Ca4Ag2AuZn [R-3m] was studied in r2SCAN meta-GGA, where its unscreened plasma energy of the conduction electrons equals 5.35 eV, its lowest unscreened intraband plasma energy over electric-field directions equals 5.17 eV, its lowest bulk plasmon energy equals 7.01 eV, its quasi-static Q_LSPR (−ε_1/ε_2) at 633 nm equals 0.71, its solar absorptance α_s (opaque) equals 29 % and its visible light transmittance of a 10 nm film equals 51 %. In4Ga [P4/nbm] was studied in r2SCAN meta-GGA, where its unscreened plasma energy of the conduction electrons equals 7.21 eV, its lowest unscreened intraband plasma energy over electric-field directions equals 7.03 eV, its lowest bulk plasmon energy equals 11.46 eV, its quasi-static Q_LSPR (−ε_1/ε_2) at 633 nm equals 1.4, its solar absorptance α_s (opaque) equals 15 % and its visible light transmittance of a 10 nm film equals 13 %. Within r2SCAN meta-GGA, CaAg6Al4 [P-6m2, no. 187] is found to have an unscreened plasma energy of the conduction electrons of 5.83 eV, a lowest unscreened intraband plasma energy over electric-field directions of 5.38 eV, a lowest bulk plasmon energy of 10.81 eV, a quasi-static Q_LSPR (−ε_1/ε_2) at 633 nm of 0.99, a solar absorptance α_s (opaque) of 24 % and a visible light transmittance of a 10 nm film of 31 %. Within r2SCAN meta-GGA, YTaAl [P4/nmm, no. 129] is found to have an unscreened plasma energy of the conduction electrons of 3.38 eV, a lowest unscreened intraband plasma energy over electric-field directions of 1.51 eV, a lowest bulk plasmon energy of 15.37 eV, a quasi-static Q_LSPR (−ε_1/ε_2) at 633 nm of 0.08, a solar absorptance α_s (opaque) of 45 % and a visible light transmittance of a 10 nm film of 29 %. Within r2SCAN meta-GGA, Y2NiAl7 [I41md, no. 109] is found to have an unscreened plasma energy of the conduction electrons of 3.24 eV, a lowest unscreened intraband plasma energy over electric-field directions of 2.69 eV, a lowest bulk plasmon energy of 14.64 eV, a quasi-static Q_LSPR (−ε_1/ε_2) at 633 nm of 0.11, a solar absorptance α_s (opaque) of 39 % and a visible light transmittance of a 10 nm film of 17 %. CrMn2Ir [P4/mmm] was studied in r2SCAN meta-GGA, where its unscreened plasma energy of the conduction electrons equals 4.24 eV, its lowest unscreened intraband plasma energy over electric-field directions equals 3.62 eV, its lowest bulk plasmon energy equals 19.15 eV, its solar absorptance α_s (opaque) equals 46 %, its visible light transmittance of a 10 nm film equals 20 % and its hyperbolic window width equals 0.00 eV. Sc2MgPt9 [P4/mmm, no. 123] was studied in r2SCAN meta-GGA, where its unscreened plasma energy of the conduction electrons equals 4.92 eV, its lowest unscreened intraband plasma energy over electric-field directions equals 4.36 eV, its lowest bulk plasmon energy equals 21.28 eV, its solar absorptance α_s (opaque) equals 39 %, its visible light transmittance of a 10 nm film equals 12 % and its hyperbolic window width equals 0.00 eV. MgZrGe [Pnma] was studied in r2SCAN meta-GGA, where its unscreened plasma energy of the conduction electrons equals 2.59 eV, its lowest unscreened intraband plasma energy over electric-field directions equals 2.29 eV, its lowest bulk plasmon energy equals 15.99 eV, its solar absorptance α_s (opaque) equals 48 %, its visible light transmittance of a 10 nm film equals 26 % and its hyperbolic window width equals 0.00 eV. Within r2SCAN meta-GGA, YMgZr2 [P4mm, no. 99] is found to have an unscreened plasma energy of the conduction electrons of 3.05 eV, a lowest unscreened intraband plasma energy over electric-field directions of 2.41 eV, a lowest bulk plasmon energy of 13.61 eV, a quasi-static Q_LSPR (−ε_1/ε_2) at 633 nm of 0.29, a solar absorptance α_s (opaque) of 38 % and a visible light transmittance of a 10 nm film of 24 %. Within r2SCAN meta-GGA, Ta2C [Pnnm, no. 58] is found to have an unscreened plasma energy of the conduction electrons of 3.36 eV, a lowest unscreened intraband plasma energy over electric-field directions of 3.22 eV, a lowest bulk plasmon energy of 22.55 eV, a solar absorptance α_s (opaque) of 47 %, a visible light transmittance of a 10 nm film of 25 % and a hyperbolic window width of 0.00 eV. Within r2SCAN meta-GGA, Y3Ir2Zn9 [Immm, no. 71] is found to have an unscreened plasma energy of the conduction electrons of 3.62 eV, a lowest unscreened intraband plasma energy over electric-field directions of 2.69 eV, a lowest bulk plasmon energy of 13.92 eV, a quasi-static Q_LSPR (−ε_1/ε_2) at 633 nm of 0.62, a solar absorptance α_s (opaque) of 36 % and a visible light transmittance of a 10 nm film of 32 %. Within r2SCAN meta-GGA, Ag7Ga [Fm-3m, no. 225] is found to have an unscreened plasma energy of the conduction electrons of 7.13 eV, a quasi-static Q_LSPR (−ε_1/ε_2) at 633 nm of 2.4, a solar absorptance α_s (opaque) of 15 %, a visible light transmittance of a 10 nm film of 37 % and an absorptive part ε_2 of the interband dielectric function averaged from 800 to 2500 nm of 38. Ca2HfNbN4 [P2/m] was studied in r2SCAN meta-GGA, where its unscreened plasma energy of the conduction electrons equals 4.08 eV, its lowest unscreened intraband plasma energy over electric-field directions equals 3.65 eV, its lowest bulk plasmon energy equals 1.60 eV, its width Δ(ħω) of the transparency band above the plasmon equals 0.77 eV, its solar absorptance α_s (opaque) equals 63 % and its visible light transmittance of a 10 nm film equals 80 %. Within r2SCAN meta-GGA, Sc3Pd2Au2 [C2/m, no. 12] is found to have an unscreened plasma energy of the conduction electrons of 3.35 eV, a lowest unscreened intraband plasma energy over electric-field directions of 2.98 eV, a lowest bulk plasmon energy of 11.59 eV, a quasi-static Q_LSPR (−ε_1/ε_2) at 633 nm of 0.04, a solar absorptance α_s (opaque) of 46 % and a visible light transmittance of a 10 nm film of 37 %. Within r2SCAN meta-GGA, Pd2PtAg5 [Immm, no. 71] is found to have an unscreened plasma energy of the conduction electrons of 5.51 eV, a lowest unscreened intraband plasma energy over electric-field directions of 4.55 eV, a quasi-static Q_LSPR (−ε_1/ε_2) at 633 nm of 0.51, a solar absorptance α_s (opaque) of 34 %, a visible light transmittance of a 10 nm film of 31 % and a hyperbolic window width of 0.00 eV. Within r2SCAN meta-GGA, La4Pd2Ag5 [P2/m, no. 10] is found to have an unscreened plasma energy of the conduction electrons of 3.01 eV, a lowest unscreened intraband plasma energy over electric-field directions of 2.70 eV, a lowest bulk plasmon energy of 10.20 eV, a quasi-static Q_LSPR (−ε_1/ε_2) at 633 nm of 0.46, a solar absorptance α_s (opaque) of 41 % and a visible light transmittance of a 10 nm film of 40 %. Sr3Mg7Ga4 [C2/m, no. 12] was studied in r2SCAN meta-GGA, where its unscreened plasma energy of the conduction electrons equals 3.33 eV, its lowest unscreened intraband plasma energy over electric-field directions equals 3.05 eV, its lowest bulk plasmon energy equals 11.32 eV, its quasi-static Q_LSPR (−ε_1/ε_2) at 633 nm equals 0.40, its solar absorptance α_s (opaque) equals 36 % and its visible light transmittance of a 10 nm film equals 26 %. Within r2SCAN meta-GGA, V6GaSn [Pm-3, no. 200] is found to have an unscreened plasma energy of the conduction electrons of 1.92 eV, a lowest bulk plasmon energy of 18.61 eV, a solar absorptance α_s (opaque) of 43 %, a visible light transmittance of a 10 nm film of 16 % and an absorptive part ε_2 of the interband dielectric function averaged from 800 to 2500 nm of 42. YNiGe3 [I4mm, no. 107] was studied in r2SCAN meta-GGA, where its unscreened plasma energy of the conduction electrons equals 4.75 eV, its lowest unscreened intraband plasma energy over electric-field directions equals 2.64 eV, its lowest bulk plasmon energy equals 16.11 eV, its quasi-static Q_LSPR (−ε_1/ε_2) at 633 nm equals 0.14, its solar absorptance α_s (opaque) equals 37 % and its visible light transmittance of a 10 nm film equals 16 %. Ta2RuRh [C2/m, no. 12] was studied in r2SCAN meta-GGA, where its unscreened plasma energy of the conduction electrons equals 3.82 eV, its lowest unscreened intraband plasma energy over electric-field directions equals 2.88 eV, its lowest bulk plasmon energy equals 13.37 eV, its solar absorptance α_s (opaque) equals 40 %, its visible light transmittance of a 10 nm film equals 16 % and its hyperbolic window width equals 0.00 eV. Ba2Mg7 [R-3m, no. 166] was studied in r2SCAN meta-GGA, where its unscreened plasma energy of the conduction electrons equals 3.00 eV, its lowest unscreened intraband plasma energy over electric-field directions equals 2.62 eV, its lowest bulk plasmon energy equals 9.22 eV, its quasi-static Q_LSPR (−ε_1/ε_2) at 633 nm equals 0.83, its solar absorptance α_s (opaque) equals 29 % and its visible light transmittance of a 10 nm film equals 31 %. LaPd2In5 [Immm] was studied in r2SCAN meta-GGA, where its unscreened plasma energy of the conduction electrons equals 4.61 eV, its lowest unscreened intraband plasma energy over electric-field directions equals 3.97 eV, its lowest bulk plasmon energy equals 11.87 eV, its quasi-static Q_LSPR (−ε_1/ε_2) at 633 nm equals 0.26, its solar absorptance α_s (opaque) equals 36 % and its visible light transmittance of a 10 nm film equals 19 %. SrPdPtGa2 [P4/nmm, no. 129] was studied in r2SCAN meta-GGA, where its unscreened plasma energy of the conduction electrons equals 4.78 eV, its lowest unscreened intraband plasma energy over electric-field directions equals 3.32 eV, its lowest bulk plasmon energy equals 11.88 eV, its quasi-static Q_LSPR (−ε_1/ε_2) at 633 nm equals 0.75, its solar absorptance α_s (opaque) equals 32 % and its visible light transmittance of a 10 nm film equals 35 %. Within r2SCAN meta-GGA, Zr6MoAg [I4/mmm, no. 139] is found to have an unscreened plasma energy of the conduction electrons of 3.77 eV, a lowest unscreened intraband plasma energy over electric-field directions of 3.38 eV, a lowest bulk plasmon energy of 15.58 eV, a quasi-static Q_LSPR (−ε_1/ε_2) at 633 nm of 0.13, a solar absorptance α_s (opaque) of 36 % and a visible light transmittance of a 10 nm film of 19 %. Within r2SCAN meta-GGA, Sr3Au4In2Ga2 [P-3m1, no. 164] is found to have an unscreened plasma energy of the conduction electrons of 4.73 eV, a lowest unscreened intraband plasma energy over electric-field directions of 3.89 eV, a lowest bulk plasmon energy of 10.35 eV, a quasi-static Q_LSPR (−ε_1/ε_2) at 633 nm of 0.61, a solar absorptance α_s (opaque) of 37 % and a visible light transmittance of a 10 nm film of 34 %. Ti6RhAu [Pm-3, no. 200] was studied in r2SCAN meta-GGA, where its unscreened plasma energy of the conduction electrons equals 3.06 eV, its lowest unscreened intraband plasma energy over electric-field directions equals 3.01 eV, its lowest bulk plasmon energy equals 13.88 eV, its quasi-static Q_LSPR (−ε_1/ε_2) at 633 nm equals 0.47, its solar absorptance α_s (opaque) equals 37 % and its visible light transmittance of a 10 nm film equals 23 %. Within r2SCAN meta-GGA, Y6Rh2Al [Immm, no. 71] is found to have an unscreened plasma energy of the conduction electrons of 1.69 eV, a lowest unscreened intraband plasma energy over electric-field directions of 1.49 eV, a lowest bulk plasmon energy of 11.97 eV, a quasi-static Q_LSPR (−ε_1/ε_2) at 633 nm of 0.04, a solar absorptance α_s (opaque) of 43 % and a visible light transmittance of a 10 nm film of 24 %. Mg2Ag6Sn [C2/m] was studied in r2SCAN meta-GGA, where its unscreened plasma energy of the conduction electrons equals 6.41 eV, its lowest unscreened intraband plasma energy over electric-field directions equals 6.04 eV, its lowest bulk plasmon energy equals 8.76 eV, its quasi-static Q_LSPR (−ε_1/ε_2) at 633 nm equals 0.78, its solar absorptance α_s (opaque) equals 25 % and its visible light transmittance of a 10 nm film equals 23 %. CaHf5N6 [C2/m] was studied in r2SCAN meta-GGA, where its unscreened plasma energy of the conduction electrons equals 6.17 eV, its lowest unscreened intraband plasma energy over electric-field directions equals 5.53 eV, its lowest bulk plasmon energy equals 2.86 eV, its width Δ(ħω) of the transparency band above the plasmon equals 0.22 eV, its quasi-static Q_LSPR (−ε_1/ε_2) at 633 nm equals 4.8 and its solar absorptance α_s (opaque) equals 20 %. ZrTi2 [Cmcm, no. 63] was studied in r2SCAN meta-GGA, where its unscreened plasma energy of the conduction electrons equals 3.44 eV, its lowest unscreened intraband plasma energy over electric-field directions equals 2.42 eV, its lowest bulk plasmon energy equals 9.38 eV, its quasi-static Q_LSPR (−ε_1/ε_2) at 633 nm equals 0.12, its solar absorptance α_s (opaque) equals 38 % and its visible light transmittance of a 10 nm film equals 17 %. Within r2SCAN meta-GGA, Lu2Ni3B6 [Cmmm, no. 65] is found to have an unscreened plasma energy of the conduction electrons of 3.42 eV, a lowest unscreened intraband plasma energy over electric-field directions of 2.79 eV, a lowest bulk plasmon energy of 19.53 eV, a quasi-static Q_LSPR (−ε_1/ε_2) at 633 nm of 0.24, a solar absorptance α_s (opaque) of 43 % and a visible light transmittance of a 10 nm film of 28 %. Within r2SCAN meta-GGA, Sc4CuGa3 [R-3m] is found to have an unscreened plasma energy of the conduction electrons of 3.26 eV, a lowest unscreened intraband plasma energy over electric-field directions of 3.10 eV, a lowest bulk plasmon energy of 13.90 eV, a solar absorptance α_s (opaque) of 47 %, a visible light transmittance of a 10 nm film of 23 % and a hyperbolic window width of 0.00 eV.